Calculated properties

Compound  Space group  System  Method  Result
hexagonal BN(0001) on an orthorhombic P(010) substrate  -  -  r²SCAN+rVV10  work of separation 0.365 J m-2; closest atomic contact across the interface 3.43 angstrom; interfacial dipole energy -0.227 eV
CuInRhSc  F-43m  -  r²SCAN  CIELAB lightness L* 70; a* 9; b* value -4; C* (CIELAB color) 10
Ag2S3SeY2  Cm  -  r²SCAN  index of refraction (polarization at polar angle 3° from z, azimuth 0° from x) 2.597; refractive index n_b (E ∥ b) 2.706; index of refraction (polarization at polar angle 87° from z, azimuth 180° from x) 2.731
SrIn2As2  P2/m  -  r²SCAN+rVV10  effective electron mass at 15° to the c direction 0.26 m0; m_e* perpendicular to that axis 0.11 m0
ScTe6Tl3Tm2  C2/m  -  r²SCAN+rVV10  energy separation between the two highest valence bands 0.91 eV
CaCuMg14O16  Pmmm  evaluated at temperature T = 600 K  r²SCAN  cubic anharmonic force as a percentage of the harmonic force at classical thermal displacements 18; four-phonon scattering as a percentage of all scattering of heat-carrying phonons 9
Fe3Ga2  R-3m  (10-11) facet, terminated by Ga over Fe  r²SCAN  magnetic moment within the atomic spheres of the uppermost Fe atoms 3.04 Bohr magnetons
NiAuBi3  P21/m  -  r²SCAN+rVV10  density of states at the Fermi energy including spin-orbit interaction 0.47 per eV per atom
Cl4MnNa  C2/c  -  HSE  calculated E_gap 2.50 eV
CuZn2Ta2O8  C2/c  -  r²SCAN+U  local magnetic moment on Cu 0.75 Bohr magnetons
MoN2Ta  Pmma  -  HSE  ΔH_f -0.68 eV atom⁻¹
Na3Ga3GeO8  R-3m  -  r²SCAN shifted to the HSE06 gap  RI at 589 nm (polarization ⊥ c) 1.80; refractive index n_c at 589 nm 1.72